Within DFT-r2SCAN, ZrTaV2Ge2 (P4mm, no. 99) is found to have a bulk resistivity times mean free path along the axis where the product is largest of 27.8 ×10⁻¹⁶ Ω m².
Within r2SCAN shifted to the HSE06 gap + spin-orbit coupling, Pb2(PO4)I (P21/c) is found to have an index of refraction at 589 nm for light polarized 31° from the c-axis of 2.17, a n(589 nm) at 52° from the a axis of 2.33 and an index of refraction along b at a wavelength of 589 nm of 2.33.
Within DFT-HSE06, LaLuS3 (Cmcm) is found to have a calculated energy gap of 1.54 eV.
Sn2Ge2O7 (P-1, no. 2) was studied in DFT-r2SCAN, where its m_h* at 4° from [1−10] equals 5.4 m₀, its m_h* at 24° from [110] equals 26 m₀ and its valence-band hole effective mass at an angle of 14° to c equals 38 m₀.
Within DFT-r2SCAN, Ti4WRu5 (P4/mmm) is found to have a real part of the dielectric function at 633 nm of 19 and an ε_2 at 633 nm of 33.
FeSb2 (I4/mcm) was studied in DFT-PBEsol, where its lowest Γ-point phonon frequency excluding acoustic modes (imaginary reported as negative) equals 67.75 cm⁻¹.
Electrons in Cu2SO4 (Fddd, no. 70) was studied in r2SCAN + spin-orbit coupling, where its (S²σ/τ)_max at T = 300 K equals 4.3 ×10¹⁰ W/(m K² s), its (S²σ/τ)_max at T = 600 K equals 12 ×10¹⁰ W/(m K² s) and its (S²σ/τ)_max at T = 900 K equals 21 ×10¹⁰ W/(m K² s).
La3Ru2Ga7 (Cmmm, no. 65) was studied in DFT-r2SCAN, where its Fermi-level DOS projected onto La 5d orbitals (per eV per La atom) equals 0.86, its Fermi-level DOS projected onto La 4f orbitals (per eV per La atom) equals 0.090, its Fermi-level DOS projected onto Ru 4d orbitals (per eV per Ru atom) equals 0.73, its Fermi-level DOS projected onto Ga 4s orbitals (per eV per Ga atom) equals 0.013 and its Fermi-level DOS projected onto Ga 4p orbitals (per eV per Ga atom) equals 0.21.